Simulation summary

Q: What does r²SCAN give for CdLi2GeCl6 (R3)?
A: The cell volume V (hexagonal axes, Z = 3) is 661.8 Å³.

Task: estimate the PBE result for zinc-blende boron phosphide.
Answer: conventional cell volume 94.29 Å³ and number of formula units Z 4

Q: What does r2SCAN+rVV10 give for SeO2 (P21/m)?
A: The conventional cell volume (36 atoms) is 544.0 Å³.

Task: estimate the MACE-MPA-0 (machine-learned potential) result for thiospinel Rh2CuS4.
Answer: unit cell volume 968.1 Å³ and number of formula units Z 8

Q: What does optB88-vdW give for tungsten disulfide (P6_3/mmc)?
A: The cell volume V is 110.8 Å³ and the number of atoms in the cell is 6.

Task: estimate the r²SCAN result for AgMg (Pnma).
Answer: volume of the conventional unit cell 145.4 Å³, number of formula units Z 4 and volume per atom 18.17 Å³

Task: estimate the PBEsol result for Zn4NiSc (P-6m2).
Answer: volume of the conventional unit cell 87.40 Å³ and number of atoms in the cell 6

Task: estimate the WC result for Nb2Mg2S7 (C2/m).
Answer: unit cell volume 530.4 Å³ and number of atoms in the cell 22

Q: What does r²SCAN give for Ti2SiC MAX phase?
A: The unit-cell volume (Z = 2) is 102.9 Å³.

Task: estimate the WC result for α-silver aluminate.
Answer: unit cell volume (hexagonal axes) 133.5 Å³, number of atoms in the cell 12 and volume per atom 11.12 Å³

Task: estimate the r²SCAN result for LuThNH3 (P3m1).
Answer: volume of the unit cell 66.36 Å³, number of formula units Z 1 and volume per atom 11.06 Å³

Q: What does vdW-DF-C09 give for VCrS4 (P-6m2)?
A: The volume of the conventional unit cell (Z = 1) is 95.59 Å³.

Task: estimate the PET-OMat-S (machine-learned potential) result for Zn3BeS4 (P-43m).
Answer: unit cell volume 149.1 Å³ and number of formula units Z 1

Task: estimate the PBEsol result for gray tin (tin).
Answer: volume of the unit cell (8 atoms) 280.3 Å³ and volume per atom 35.04 Å³

Q: What does revTPSS give for α-tantalum hemicarbide?
A: The unit cell volume (3 atoms) is 40.92 Å³.

Task: estimate the HSE06+D3 result for NbLi4S2Cl3 (P-6m2).
Answer: unit-cell volume 148.6 Å³ and number of formula units Z 1

Task: estimate the r2SCAN-L result for cadmium silicon phosphide (I-42d).
Answer: unit cell volume 340.3 Å³, number of formula units Z 4 and volume per atom 21.27 Å³

Q: What does PBEsol give for AlGa3As4 (Amm2)?
A: The conventional cell volume is 363.3 Å³ and the number of atoms in the cell is 16.

Q: What does LDA give for ilmenite-type sodium niobate?
A: The volume of the conventional unit cell (hexagonal axes, 30 atoms) is 373.5 Å³.

Task: estimate the MS0 result for orthorhombic magnesium silicon nitride (Pna2_1).
Answer: volume of the unit cell 169.2 Å³ and number of atoms in the cell 16

Q: What does N12 give for Cs2SiCl5I (I4mm)?
A: The cell volume V is 611.0 Å³, the number of atoms in the cell is 18 and the volume per atom is 33.95 Å³.

Task: estimate the r²SCAN result for CaCrO3 (Pnma).
Answer: conventional cell volume 208.8 Å³ and number of formula units Z 4

Task: estimate the MS1 result for MgLuYAl (F-43m).
Answer: cell volume V 381.6 Å³ and number of atoms in the cell 16

Q: What does r2SCAN+rVV10 give for PrFrSe4 (P4/nbm)?
A: The unit cell volume is 378.4 Å³ and the number of formula units Z is 2.